Calculated properties

According to r2SCAN, MnFe3Pd3Ni in Pmm2, orthorhombic (remark: another spin order may be lower) has a magnetic moment of 14.67 μB/formula unit.
At the r2SCAN level, Nb2MnCoSi2 in P-62m, hexagonal shows a magnetic moment of 0.83 μB/formula unit.
According to r2SCAN, Ir6Al2B in Fm-3m, cubic has a magnetic moment of 0.00 μB/formula unit.
At the PW91 level, cubic tricobalt tetraoxide shows a magnetic moment of 0.00 μB/formula unit.
According to r2SCANh, Ra2LaBiO6 in R3, rhombohedral has a magnetic moment of 0.00 μB/formula unit.
According to PBEsol, Zr3NbC4 in C2/m, monoclinic has a magnetic moment of 0.00 μB/formula unit.
At the r2SCAN level, LaLuF6 in Pmc21 shows a magnetic moment of 0.00 μB/formula unit.
According to r2SCAN, bixbyite lanthanum(III) oxide has a magnetic moment of 0.00 μB/formula unit.
According to r2SCAN, Ba2Sc2O5 in Pbam, orthorhombic has a magnetic moment of 0.00 μB/formula unit.
According to LDA, Re2Se3Te in P3m1, trigonal has a magnetic moment of 0.00 μB/formula unit.
According to r2SCAN, Ba2CuF6 in C2/m, monoclinic has a magnetic moment of 0.00 μB/formula unit.
According to r2SCAN+rVV10, TiVCo4Sn2 in P4/mmm (remark: another spin order may be lower) has a magnetic moment of 5.00 μB/formula unit.
At the r2SCAN level, Heusler Ni2MnSn shows a magnetic moment of 4.43 μB/formula unit.
At the revTPSS level, Pd5Pb3 in C2/c shows a magnetic moment of 0.00 μB/formula unit.
According to PBEsol, Zr2AuIn in I4/mmm, tetragonal has a magnetic moment of 0.00 μB/formula unit.
At the r2SCAN level, In2AlAs3 in I-4m2, tetragonal shows a magnetic moment of 0.00 μB/formula unit.
According to PBEsol+SOC, NiCu in R-3m, rhombohedral has a magnetic moment of 0.39 μB/formula unit.
According to r2SCAN+rVV10, kalsilite (KAlSiO4) in P6_3, hexagonal has a magnetic moment of 0.00 μB/formula unit.
According to r2SCAN, Mn5Si2B in I4/mcm, tetragonal (remark: the magnetic order is undecided) has a magnetic moment of 8.39 μB/formula unit.
According to r2SCAN, NbSi in I4_1/amd, tetragonal has a magnetic moment of 0.00 μB/formula unit.
According to r2SCAN, V4Ge2CN in P-3m1, trigonal has a magnetic moment of 0.00 μB/formula unit.
According to r2SCAN+rVV10, GeTeSe4 in Cmcm has a magnetic moment of 0.00 μB/formula unit.
According to r2SCAN, Hf3ZnN in Cmcm has a magnetic moment of 0.00 μB/formula unit.
At the r2SCAN level, Mn7Ga2O6 in C2/m, monoclinic (remark: another spin order may be lower) shows a magnetic moment of 27.96 μB/formula unit.